Calculated properties

Crystal  Space group  Functional  Result
HfMgSc2As4  P2/m, #10  r2SCAN  states at Fermi level with spin-orbit coupling 0.12 per eV per atom
HfAc2N2Te2  I4/mmm, #139  WC  computed band gap 0.71 eV